formula & symmetry & method & result \\
\hline
Rb$_{2}$Pd$_{3}$ThS$_{6}$ & Fmmm & r2SCAN+rVV10 & mean atoms-in-molecules (AIM) charge on Rb 0.84 e; mean atoms-in-molecules (AIM) charge on Pd 0.26 e; mean atoms-in-molecules (AIM) charge on Th 2.30 e; mean atoms-in-molecules (AIM) charge on S -0.80 e \\
Hf3Ir7Si4 & C2/m & r2SCAN & mean atoms-in-molecules (AIM) charge on Hf 1.89 e; mean atoms-in-molecules (AIM) charge on Ir -1.43 e; mean atoms-in-molecules (AIM) charge on Si 1.09 e \\
CsCuCoBr$_{5}$ & P$\bar{1}$ & r2SCAN+U+rVV10 & mean atoms-in-molecules (AIM) charge on Cs 0.85 e; mean atoms-in-molecules (AIM) charge on Cu 0.85 e; mean atoms-in-molecules (AIM) charge on Co 1.08 e; mean atoms-in-molecules (AIM) charge on Br -0.55 e \\
YMgAu$_{2}$ & P4/mmm & r2SCAN & mean atoms-in-molecules (AIM) charge on Y 1.75 e; mean atoms-in-molecules (AIM) charge on Mg 1.58 e; mean atoms-in-molecules (AIM) charge on Au -1.66 e \\
LiPr$_{2}$(CN$_{2}$)$_{2}$F$_{3}$ & C2/c & r2SCAN & mean atoms-in-molecules (AIM) charge on Li 0.92 e; mean atoms-in-molecules (AIM) charge on Pr 2.32 e; mean atoms-in-molecules (AIM) charge on C 1.74 e; mean atoms-in-molecules (AIM) charge on N -1.63 e; mean atoms-in-molecules (AIM) charge on F -0.84 e \\
VCrGaC & P$\bar{3}$m1 & r2SCAN & mean atoms-in-molecules (AIM) charge on V 1.21 e; mean atoms-in-molecules (AIM) charge on Cr 1.00 e; mean atoms-in-molecules (AIM) charge on Ga -0.54 e; mean atoms-in-molecules (AIM) charge on C -1.67 e \\
Cs$_{8}$AmO$_{6}$ & R$\bar{3}$ & r2SCAN+rVV10 & mean atoms-in-molecules (AIM) charge on Cs 0.72 e; mean atoms-in-molecules (AIM) charge on Am 2.26 e; mean atoms-in-molecules (AIM) charge on O -1.34 e \\
Sr2Au7In2 & C2/m & r2SCAN & mean atoms-in-molecules (AIM) charge on Sr 1.45 e; mean atoms-in-molecules (AIM) charge on Au -0.57 e; mean atoms-in-molecules (AIM) charge on In 0.56 e \\
MnCuAu$_{2}$ & Fm$\bar{3}$m & r2SCAN & mean atoms-in-molecules (AIM) charge on Mn 1.05 e; mean atoms-in-molecules (AIM) charge on Cu 0.30 e; mean atoms-in-molecules (AIM) charge on Au -0.67 e \\
Cs$_{4}$ThMo$_{4}$O$_{16}$ & P2/c & r2SCAN & mean atoms-in-molecules (AIM) charge on Cs 0.90 e; mean atoms-in-molecules (AIM) charge on Th 2.93 e; mean atoms-in-molecules (AIM) charge on Mo 2.70 e; mean atoms-in-molecules (AIM) charge on O -1.08 e \\
La$_{5}$AuSn$_{2}$ & Pbam & r2SCAN & mean atoms-in-molecules (AIM) charge on La 1.21 e; mean atoms-in-molecules (AIM) charge on Au -2.15 e; mean atoms-in-molecules (AIM) charge on Sn -1.95 e \\
Sr$_{2}$Cu$_{4}$Ga$_{3}$Sn & P$\bar{4}$m2 & r2SCAN & mean atoms-in-molecules (AIM) charge on Sr 1.38 e; mean atoms-in-molecules (AIM) charge on Cu -0.47 e; mean atoms-in-molecules (AIM) charge on Ga -0.22 e; mean atoms-in-molecules (AIM) charge on Sn -0.20 e \\
Nd$_{5}$Cu$_{5}$O$_{13}$ & P2/m & r2SCAN & mean atoms-in-molecules (AIM) charge on Nd 2.20 e; mean atoms-in-molecules (AIM) charge on Cu 1.12 e; mean atoms-in-molecules (AIM) charge on O -1.28 e \\
Hf$_{3}$Mn$_{3}$Ge$_{2}$Si & P$\bar{6}$2m & r2SCAN & mean atoms-in-molecules (AIM) charge on Hf 1.45 e; mean atoms-in-molecules (AIM) charge on Mn 0.12 e; mean atoms-in-molecules (AIM) charge on Ge -1.69 e; mean atoms-in-molecules (AIM) charge on Si -1.31 e \\
Sr$_{3}$Rh$_{4}$Al$_{12}$ & P6$_{3}$/mmc & r2SCAN & mean atoms-in-molecules (AIM) charge on Sr 1.22 e; mean atoms-in-molecules (AIM) charge on Rh -3.76 e; mean atoms-in-molecules (AIM) charge on Al 0.95 e \\
Ti$_{3}$Ni$_{2}$Au$_{3}$ & P$\bar{6}$2m & r2SCAN & mean atoms-in-molecules (AIM) charge on Ti 1.52 e; mean atoms-in-molecules (AIM) charge on Ni -0.83 e; mean atoms-in-molecules (AIM) charge on Au -0.96 e \\
gamma-TiAl & P4/mmm & r2SCAN & mean atoms-in-molecules (AIM) charge on Ti 0.77 e; mean atoms-in-molecules (AIM) charge on Al -0.77 e \\
C$_{14}$H$_{18}$N$_{2}$O$_{4}$S & P$\bar{1}$ & r2SCAN+rVV10 & mean atoms-in-molecules (AIM) charge on C 0.25 e; mean atoms-in-molecules (AIM) charge on H 0.09 e; mean atoms-in-molecules (AIM) charge on O -1.28 e; mean atoms-in-molecules (AIM) charge on N -1.29 e; mean atoms-in-molecules (AIM) charge on S 2.62 e \\
Sc3Hf2Al3 & Immm & r2SCAN & mean atoms-in-molecules (AIM) charge on Sc 1.31 e; mean atoms-in-molecules (AIM) charge on Hf 0.04 e; mean atoms-in-molecules (AIM) charge on Al -1.34 e \\
NaCuPtO4 & C2/m & r2SCAN+U & mean atoms-in-molecules (AIM) charge on Na 0.88 e; mean atoms-in-molecules (AIM) charge on Cu 1.24 e; mean atoms-in-molecules (AIM) charge on Pt 1.71 e; mean atoms-in-molecules (AIM) charge on O -0.96 e \\
Rh$_{6}$Zn$_{5}$As & Immm & r2SCAN & mean atoms-in-molecules (AIM) charge on Rh -0.43 e; mean atoms-in-molecules (AIM) charge on Zn 0.49 e; mean atoms-in-molecules (AIM) charge on As 0.17 e \\
TiCoNiGe & I$\bar{4}$m2 & r2SCAN & mean atoms-in-molecules (AIM) charge on Ti 1.36 e; mean atoms-in-molecules (AIM) charge on Co -0.45 e; mean atoms-in-molecules (AIM) charge on Ni -0.50 e; mean atoms-in-molecules (AIM) charge on Ge -0.42 e \\
Ca3Ag2In7 & R-3m & r2SCAN & mean atoms-in-molecules (AIM) charge on Ca 1.36 e; mean atoms-in-molecules (AIM) charge on Ag -0.55 e; mean atoms-in-molecules (AIM) charge on In -0.43 e \\
FrBH4 & F-43m & r2SCAN & mean atoms-in-molecules (AIM) charge on Fr 0.88 e; mean atoms-in-molecules (AIM) charge on B 1.79 e; mean atoms-in-molecules (AIM) charge on H -0.67 e \\